With r²SCAN, we obtain for Nd4Re2O11 (P42/n, no. 86) a number of electrons in occupied 5d states per Nd atom of 1.2, an occupied Nd 5d band center relative to the valence band maximum of -4.49 eV, a number of electrons in occupied 5d states per Re atom of 4.3, an occupied Re 5d band center relative to the valence band maximum of -5.43 eV, a number of electrons in occupied 2p states per O atom of 4.8 and an occupied O 2p band center relative to the valence band maximum of -4.17 eV.

Calculations on Ba2SmUS6 (P21/c, no. 14) with r2SCAN+rVV10 yield a number of electrons in occupied 5p states per Ba atom of 6.0, an occupied Ba 5p band center relative to the valence band maximum of -12.20 eV, a number of electrons in occupied 5d states per Sm atom of 1.9, a number of electrons in occupied 6d states per U atom of 2.7, a number of electrons in occupied 5f states per U atom of 2.8 and an occupied U 5f band center relative to the valence band maximum of -0.92 eV.